{"formula": "CaF2 (111) (Fm-3m) on top of Si (111) (Fd-3m)", "xc": "r²SCAN+rVV10", "shortest distance across the interface [angstrom]": 3.35}
{"formula": "α-krypton difluoride", "sg": "I4/mmm", "xc": "r²SCAN+rVV10 shifted to the HSE06 gap", "long-wavelength refractive index": 1.75, "high-frequency dielectric constant": 3.07, "589 nm refractive index": 1.79, "double refraction at long wavelengths": 0.897, "Δn at 589 nm": 0.977, "photon energy at which the direct absorption coefficient reaches 1 μm⁻¹ [eV]": 5.49}
{"formula": "ZnPb3S3Se", "sg": "R3m", "xc": "HISS", "remark": "doubtful: it relaxed to a cell whose proportions differ from the given one's by over 8%", "computed lowest direct bandgap [eV]": 1.393}
{"formula": "In0.3125Al0.625Ga0.0625P/In0.125Al0.6875Ga0.1875As on GaAs(001)", "xc": "HSE06 + spin-orbit coupling", "conduction band offset (second layer relative to the first layer) [eV]": 0.232, "valence band offset (first layer relative to the second layer) [eV]": -0.461, "computed energy gap of the first layer [eV]": 2.099, "computed energy gap of the second layer [eV]": 1.870}
{"formula": "Al2Br8RbTl", "sg": "R-3", "xc": "r²SCAN shifted to the HSE06 gap + spin-orbit coupling", "long-wavelength refractive index": 1.80, "high-frequency dielectric constant": 3.25, "589 nm refractive index": 1.84, "double refraction at long wavelengths": 0.010, "Δn at 589 nm": 0.012, "νd": 28}
{"formula": "Rh(001) on TaN(10−11) (ε-TaN structure)", "xc": "r²SCAN+rVV10", "vertical distance across the interface [angstrom]": 1.55}
{"formula": "AsF3GaH2O4Rb", "sg": "C2/c", "case": "conduction electrons", "xc": "HSE06 + spin-orbit coupling", "absolute Seebeck coefficient S(T = 900 K) at doping level N = 1e+18 cm⁻³ [μV K⁻¹]": -555, "absolute Seebeck coefficient S(T = 900 K) at doping level N = 1e+19 cm⁻³ [μV K⁻¹]": -358, "absolute Seebeck coefficient S(T = 900 K) at doping level N = 1e+20 cm⁻³ [μV K⁻¹]": -173}
{"formula": "GePd2", "sg": "I4/mmm", "xc": "mBEEF", "density of states within about 0.4 eV of the Fermi energy [states/eV per atom]": 0.341}
{"formula": "Na4Pm3S8Sm", "sg": "R-3m", "xc": "r2SCAN", "atomic volume [A^3/atom]": 24}
{"formula": "Au3Cu3Ta2Te8", "sg": "R3m", "case": "temperature: 900, bands: hse06, carriers: electrons, doping: 19", "xc": "strained cells' levels (r²SCAN, without spin-orbit coupling)", "CBM deformation potential E_def [eV]": 0.6}
{"formula": "DyGaZn", "sg": "Pnma", "xc": "r2SCAN", "remark": "4f moments left out", "net magnetization [Bohr magnetons per atom]": 0.0}
{"formula": "Ag5Au5Cu2", "sg": "C2/m", "xc": "r2SCAN", "mean Bader atomic volume of copper [Å^3]": 12.4, "mean Bader atomic volume of silver [Å^3]": 15.8, "mean Bader atomic volume of gold [Å^3]": 18.8}
{"formula": "Mg3NiO8Si2", "sg": "R-3m", "xc": "r²SCAN+U", "atomic volume [A^3/atom]": 9}
{"formula": "Bi3S6Y", "sg": "P21/m", "xc": "r²SCAN+rVV10", "elastic tensor component C11 [GPa]": 84.8, "elastic tensor component C12 [GPa]": 34.8, "elastic tensor component C13 [GPa]": 35.1, "elastic tensor component C22 [GPa]": 105, "elastic tensor component C23 [GPa]": 25.8, "elastic tensor component C33 [GPa]": 59.8}
{"formula": "Al4TiO8", "sg": "C2/m", "case": "electrons", "xc": "r²SCAN + spin-orbit coupling", "absolute Seebeck coefficient S(T = 300 K) at doping level N = 1e+18 cm⁻³ [μV K⁻¹]": -703, "absolute Seebeck coefficient S(T = 300 K) at doping level N = 1e+19 cm⁻³ [μV K⁻¹]": -505, "absolute Seebeck coefficient S(T = 300 K) at doping level N = 1e+20 cm⁻³ [μV K⁻¹]": -306, "absolute Seebeck coefficient S(T = 300 K) at doping level N = 1e+21 cm⁻³ [μV K⁻¹]": -99}
{"formula": "KGeAs", "sg": "P63mc", "xc": "HSE06", "computed smallest direct gap [eV]": 0.94}